DFT (r2SCAN) predicts that Cu2 Hf4 Zn5 (space group P2/m, no. 10) has a calculated band-gap energy of 0.00 eV.
HSE06+D3 predicts that Ho2 Po1 S2 (space group Immm, no. 71) has a formation energy from the elements of -2.00 eV per atom.
r2SCAN+rVV10 predicts that La2CoZnBi (space group P4/mmm) has a single-crystal elastic constant C11 of 102 GPa, a single-crystal elastic constant C12 of 47.9 GPa, a single-crystal elastic constant C13 of 33.8 GPa, a single-crystal elastic constant C33 of 167 GPa, a single-crystal elastic constant C44 of 31.3 GPa and a single-crystal elastic constant C66 of 32.2 GPa.
DFT (r2SCAN) gives a (101) slab of Ni1 Ru1 Sc1 (space group Imma, no. 74) (top layer a half-occupied layer of Ni, then Sc) an isotropic part of the surface stress tensor (positive for tension) of 2.8 N/m.
DFT (r2SCAN) predicts that Cu2 Ge1 (space group P4/nmm, no. 129) has a λ at the reflectance dip of 480 nm and a R_min at the reflectivity dip of 46 %.
DFT (r2SCAN) predicts that SrGeSeO6 (space group P312) has a maximum phonon frequency of 762 cm⁻¹, a highest longitudinal-optic mode frequency at the Brillouin zone centre of 762 cm⁻¹, a centroid of the phonon DOS of 413 cm⁻¹, a Debye temperature from the mean phonon frequency of 793 K, a largest frequency gap in the phonon band structure of 39 cm⁻¹ and a zero-point energy correction of 76.9 meV per atom.
DFT (r2SCAN) predicts that the (21-34) surface of In3AlO6 (space group R-3) has a surface χ (semilocal DFT) of 3.96 eV and a surface semi-local DFT ionization potential (IP) of 6.37 eV.
DFT (r2SCAN) predicts that Bi1 C2 Mg1 Zr4 (space group P-6m2, no. 187) has a V_zz at the Bi nucleus of -58.3 ×10²¹ V/m², a Bi-site field-gradient asymmetry parameter of 0.00, a magnitude of the Bi quadrupole coupling constant of 594 MHz and a highest NQR transition frequency for Bi of 99.1 MHz.
DFT (r2SCAN) gives Mg2Pd2Au3 (space group C2/m) a single-crystal elastic constant C44 of 49.4 GPa, a single-crystal elastic constant C55 of 35.9 GPa, a single-crystal elastic constant C66 of 53.5 GPa, a single-crystal elastic constant C15 of -17.3 GPa, a single-crystal elastic constant C25 of 0.3 GPa and a single-crystal elastic constant C35 of 13.4 GPa.
PBE0 predicts that the N_O–Cu_i complex in alpha-Al2O3 (space group R-3c, no. 167) (remark: N_O–Cu_i(+5) may not be converged) has an E_bind for (N_O-Cu_i)^••••• formed from N_O^••• + Cu_i^•• (energy released on pairing) of -1.68 eV.
r2SCAN with spin–orbit coupling predicts that Ag2 Ge1 In2 Se6 (space group Cc, no. 9) (remark: The undoped crystal's own electrons and holes change the coefficient by 10 μV/K or more up to 10¹⁹ per cm³ at 900 K, and the second set's often at heavier doping and lower temperature too. Those values, of which some even have their sign reversed, hang on the gap, and on giving electrons and holes the same relaxation time. r2SCAN usually makes a gap too narrow. HSE06 gives these bands a gap of 1.34 eV) has an intrinsic σ/τ along the most conductive axis at 600 K of 0.0021 ×10¹⁸ per Ω m s, an intrinsic σ/τ along the most conductive axis at 900 K of 0.055 ×10¹⁸ per Ω m s, an undoped σ/τ along the second-best conducting axis at 600 K of 0.0018 ×10¹⁸ per Ω m s, an undoped σ/τ along the second-best conducting axis at 900 K of 0.048 ×10¹⁸ per Ω m s, an undoped electrical conductivity normalised by relaxation time τ (third principal axis, 600 K) of 0.0018 ×10¹⁸ per Ω m s and an undoped electrical conductivity normalised by relaxation time τ (third principal axis, 900 K) of 0.046 ×10¹⁸ per Ω m s.
DFT (r2SCAN) gives ScZr4As5 (space group Immm) a mean atoms-in-molecules (AIM) basin volume for Sc of 11.0 Å³, a mean atoms-in-molecules (AIM) basin volume for Zr of 14.5 Å³ and a mean atoms-in-molecules (AIM) basin volume for As of 26.9 Å³.
r2SCAN+rVV10 predicts that CuPdBr6 (space group C2/m) has an effective mass of electrons of 1.50 m0.
r2SCAN+rVV10 predicts that TeSe2 (space group P21/c) has a splitting of the top two valence bands of 0.00 eV.
DFT (r2SCAN) gives a (0001) slab of Ca1 Si1 Zn1 (space group P6_3/mmc, no. 194) (top layer ZnSi, then Ca and, on the other side, top layer Ca, then ZnSi) an average surface energy of the two slab faces of 1.34 J/m^2 and an isotropic part of the mean tensile surface stress of 0.9 N/m.
DFT (r2SCAN) predicts that delafossite CuTaN2 has an effective mass of electrons of 0.42 m0.
DFT (r2SCAN) predicts that C1 O1 Zr2 (space group C2/c, no. 15) has an average volume per atom of 12.6 Å^3/atom.
optB88-vdW gives an As_P center (next to 3 Ru and 6 Zr) in P1 Ru1 Zr1 (space group P31m, no. 157) (1 out of 9) (remark: doubtful: the average over energy may be far from the value at the Fermi level itself, and can even change the other way) an average DOS within approximately ±0.4 eV of the Fermi level of 0.523 states/eV per atom.
DFT (r2SCAN) predicts that Cr3 Nb4 Ru1 (space group Pmmm, no. 47) has a shortest Nb–Cr bond length of 2.64 Å and a shortest Nb–Ru bond length of 2.71 Å.
DFT (r2SCAN) predicts that Cr1 Rh1 Zr2 (space group P4/mmm, no. 123) has a formation energy from the elements of -0.36 eV per atom.
DFT (r2SCAN) predicts that Au12Zn3In (space group P4/mmm) has a mean imaginary dielectric constant ε₂ due to interband transitions at wavelengths of 800 to 2500 nm of 18.
DFT (PBEsol) predicts that CsRb2GaF6 (space group P-1) has a S-wave velocity of the polycrystalline material of 1.333 km s⁻¹ and a θ_D from the mean sound velocity of 167.5 K.
HSE06@PBE gives a sheet of SnZnSe2 (+2.4% biaxial strain in its plane) a calculated minimum direct band gap of 1.921 eV.
DFT (PBEsol) predicts that BaIn3 (space group Pm-3m) has a K_0 of 37 GPa.